{"formula": "MgB", "sg": "R-3m, no. 166", "xc": "r2SCAN", "conventional cell volume (hexagonal axes, Z = 6) [Å³]": 151.5, "volume per atom [Å³]": 12.62}
{"formula": "Cu4Mg2SiGeS8", "sg": "Amm2", "xc": "PBEsol", "conventional cell volume [Å³]": 599.1, "number of atoms in the cell": 32}
{"formula": "W3NbS7Te", "sg": "P3m1, no. 156", "xc": "rVV10", "conventional cell volume (Z = 1) [Å³]": 237.8}
{"formula": "Mg8S3Se3Te2", "sg": "P3m1, no. 156", "xc": "PET-OMat-S (machine-learned potential)", "conventional cell volume [Å³]": 433.8, "number of formula units Z": 1}
{"formula": "Y3ScTe8", "sg": "C2", "xc": "r2SCAN", "conventional cell volume [Å³]": 722.9, "number of atoms in the cell": 24}
{"formula": "Ag2TeS2", "sg": "C2/m, no. 12", "xc": "r2SCAN+rVV10", "conventional cell volume [Å³]": 217.0, "number of atoms in the cell": 10}
{"formula": "SrCaRh", "sg": "Pmma", "xc": "r2SCAN", "conventional cell volume [Å³]": 514.4, "number of atoms in the cell": 18, "volume per atom [Å³]": 28.58}
{"formula": "Ba5SrO10C2", "sg": "P2/c, no. 13", "xc": "r2SCAN", "conventional cell volume [Å³]": 553.0, "number of formula units Z": 2}
{"formula": "GeSiCSn", "sg": "Pmm2, no. 25", "xc": "PBE", "conventional cell volume (4 atoms) [Å³]": 73.87}
{"formula": "CuKH2", "sg": "I-42d, no. 122", "xc": "r2SCAN", "conventional cell volume [Å³]": 213.4, "number of atoms in the cell": 16}
{"formula": "Sn4Co", "sg": "Ccce, no. 68", "xc": "MACE-MPA-0 (machine-learned potential)", "conventional cell volume [Å³]": 452.5, "number of atoms in the cell": 20}
{"formula": "Si8Sb6As8Te9", "sg": "P312", "xc": "rev-vdW-DF2", "conventional cell volume [Å³]": 895.0, "number of formula units Z": 1}
{"formula": "ordered LiIn0.5Ga0.5Te2", "sg": "I-42m, no. 121", "xc": "r2SCAN", "conventional cell volume (16 atoms) [Å³]": 501.4, "volume per atom [Å³]": 31.34}
{"formula": "Al3RuNb2", "sg": "R-3m, no. 166", "xc": "PBEsol", "conventional cell volume (hexagonal axes) [Å³]": 275.5, "number of atoms in the cell": 18, "volume per atom [Å³]": 15.30}
{"formula": "Sc2MgBr6", "sg": "C2/m, no. 12", "xc": "rVV10", "conventional cell volume [Å³]": 483.3, "number of atoms in the cell": 18}
{"formula": "NaInO", "sg": "P4/mmm, no. 123", "xc": "PBEsol", "conventional cell volume (3 atoms) [Å³]": 49.74}
{"formula": "LaSe2", "sg": "C2/m, no. 12", "xc": "PET-OMat-S (machine-learned potential)", "conventional cell volume (12 atoms) [Å³]": 358.7}
{"formula": "Nb2LaBaO6", "sg": "P4/mmm, no. 123", "xc": "r2SCAN", "conventional cell volume (10 atoms) [Å³]": 135.7}
{"formula": "Cs2SrZn2Se4", "sg": "C2/m", "xc": "MACE-MPA-0+D3(BJ) (machine-learned potential)", "conventional cell volume (Z = 2) [Å³]": 550.1}
{"formula": "Al3AsP2", "sg": "P31m, no. 157", "xc": "r2SCAN+rVV10", "conventional cell volume [Å³]": 254.2, "number of formula units Z": 2}
{"formula": "FeCaF4", "sg": "C2/c, no. 15", "xc": "r2SCAN+U", "conventional cell volume (Z = 4) [Å³]": 308.2, "volume per atom [Å³]": 12.84}
{"formula": "KS", "sg": "Immm, no. 71", "xc": "TM", "conventional cell volume (8 atoms) [Å³]": 254.4, "volume per atom [Å³]": 31.80}
{"formula": "alpha-Cd3P2", "sg": "P4_2/nmc, no. 137", "xc": "r2SCANh", "conventional cell volume [Å³]": 949.2, "number of formula units Z": 8, "volume per atom [Å³]": 23.73}
{"formula": "BaBr2", "sg": "Pbca", "xc": "r2SCAN+rVV10", "conventional cell volume (Z = 8) [Å³]": 892.1}
{"formula": "CdZn2SSe2", "sg": "Imm2", "xc": "r2SCAN", "conventional cell volume [Å³]": 282.6, "number of formula units Z": 2}
{"formula": "InFeNAs", "sg": "R3m", "xc": "r2SCAN", "remark": "doubtful", "conventional cell volume (hexagonal axes, Z = 6) [Å³]": 404.3, "volume per atom [Å³]": 16.85}
{"formula": "Rb2MnPbS4", "sg": "I-42m", "xc": "PBEsol", "remark": "not the ground state; doubtful: it relaxed to a cell whose proportions differ from the given one's by over 8%", "conventional cell volume [Å³]": 434.8, "number of atoms in the cell": 16}
{"formula": "CoGeTe", "sg": "Pc, no. 7", "xc": "r2SCAN", "conventional cell volume (Z = 4) [Å³]": 217.2, "volume per atom [Å³]": 18.10}
{"formula": "Sc3AlO6", "sg": "R3", "xc": "LDA", "conventional cell volume (hexagonal axes, 30 atoms) [Å³]": 312.0}
{"formula": "Ni7PdPtFe3", "sg": "Pmmm, no. 47", "xc": "PBEsol", "conventional cell volume [Å³]": 137.6, "number of formula units Z": 1, "volume per atom [Å³]": 11.46}
{"formula": "PbSr4Se5", "sg": "I4/m, no. 87", "xc": "r2SCAN+rVV10", "conventional cell volume [Å³]": 602.9, "number of formula units Z": 2, "volume per atom [Å³]": 30.15}
{"formula": "cubic CdF2", "xc": "r2SCAN", "conventional cell volume (12 atoms) [Å³]": 156.5}